Simulation summary

Formula  Space group  Case  Theory  Remark  Result
film of BiCd on a-Al<sub>2</sub>O<sub>3</sub>  -  -  r2SCAN  a learned potential made the glass  Φ<sub>m</sub>,vac (separated metal slab) 4.066 eV; W<sub>sep</sub> (unrelaxed) 0.388 J/m2
FeSn<sub>4</sub>  P4/mcc  under biaxial strain of +1.5% in the (001) plane  MACE-MPA-0 (machine-learned potential)  -  volume 24 Å^3/atom
HfZrFeSi<sub>2</sub>  C2/m  -  r2SCAN  -  unsigned quadrupole coupling constant (QCC) of Zr 12.9 MHz; maximum zirconium nuclear quadrupole resonance (NQR) frequency 3.58 MHz; electric field gradient V<sub>zz</sub> at Fe 2.74 ×10²¹ V/m²; iron electric field gradient (EFG) asymmetry parameter 0.61
K<sub>2</sub>Os<sub>3</sub>NbO<sub>12</sub>  C2  -  r2SCAN  -  calculated min. direct gap 0.13 eV; calculated SOC-corrected band gap 0.00 eV